Simulation summary

According to MACE-MPA-0 (machine-learned potential), La2Sb [P4/nmm] has a unit cell volume (Z = 2) of 198.3 Å³ and a volume per atom of 33.05 Å³.

According to DFT-HSE06, NaCl-type MgSe has a unit cell volume of 162.4 Å³ and a number of atoms in the cell of 8.

According to PET-MAD-S 1.6 (machine-learned potential), SrRu2O6 [P-31m] has a cell volume V (Z = 1) of 122.4 Å³.

At the DFT-HSE06 level, TaV5W2 [I4/mmm] shows a volume of the unit cell (16 atoms) of 229.5 Å³.

According to DFT-PBEsol, TiBiFe2O6 [R3] (remark: not the ground state) has a volume of the conventional unit cell (hexagonal axes, 30 atoms) of 343.9 Å³.

According to OFR2, Fe2Al3 [I4/mmm] has a unit cell volume (Z = 2) of 120.5 Å³.

According to DFT-r2SCAN, Ti3Pt2Au [P4/mmm] has a volume of the conventional unit cell (6 atoms) of 96.46 Å³.

At the DFT-r2SCAN level, BaPb2F6 [C2/m] shows a unit-cell volume (Z = 2) of 398.7 Å³ and a volume per atom of 22.15 Å³.

According to DFT-r2SCAN, BaOs4Sb12 [Im-3] has a unit cell volume (Z = 2) of 831.3 Å³.

According to DFT-PBEsol, BaIrNiAu [R3m] has a cell volume V (hexagonal axes, Z = 3) of 269.4 Å³.

At the DFT-r2SCAN level, Pt3Ni4Ge3Si [P3m1] shows a unit cell volume (11 atoms) of 156.6 Å³.

At the PET-OMat-S (machine-learned potential) level, Ca2Li3Ga [Cm] shows a conventional cell volume of 298.2 Å³, a number of atoms in the cell of 12 and a volume per atom of 24.85 Å³.

According to DFT-HSE06, DyBiO4 [I41/a] has a conventional cell volume of 314.4 Å³ and a number of atoms in the cell of 24.

According to DFT-r2SCAN, Zr6MnAu [Cmmm] has a volume of the conventional unit cell (16 atoms) of 328.2 Å³.

According to MACE-MPA-0 (machine-learned potential), Sc6RuCo [I4/mmm] has a conventional cell volume (16 atoms) of 329.5 Å³ and a volume per atom of 20.59 Å³.

At the optB88-vdW level, CdHg5Se2Te4 [Cm] shows a unit cell volume of 844.1 Å³, a number of atoms in the cell of 24 and a volume per atom of 35.17 Å³.

According to PET-OMat-S (machine-learned potential), Chevrel-phase NdMo6S8 has a volume of the conventional unit cell (hexagonal axes, 45 atoms) of 834.9 Å³.

According to DFT-PBEsol, AgAlS2 [P3m1] has a unit cell volume (4 atoms) of 71.44 Å³ and a volume per atom of 17.86 Å³.

According to DFT-r2SCAN, Y2Pt2Ag [Immm] has a volume of the conventional unit cell (Z = 2) of 212.5 Å³.

According to r2SCAN+rVV10, CaInAlCl4F2 [C2] has a volume of the unit cell (Z = 2) of 428.5 Å³.

At the DFT-HSE06 level, Ta3Nb4 [I4/mmm] shows a cell volume V of 251.0 Å³, a number of formula units Z of 2 and a volume per atom of 17.93 Å³.

At the DFT-PBEsol level, Zr3NbSi4 [Pm] shows a volume of the conventional unit cell (8 atoms) of 133.6 Å³.

According to DFT-PBEsol, Cs2TeAt6 [I4/mmm] has a cell volume of 829.7 Å³, a number of atoms in the cell of 18 and a volume per atom of 46.09 Å³.

According to DFT-PBEsol, MgAl2GeO6 [R3] has a cell volume (hexagonal axes, 30 atoms) of 273.2 Å³ and a volume per atom of 9.108 Å³.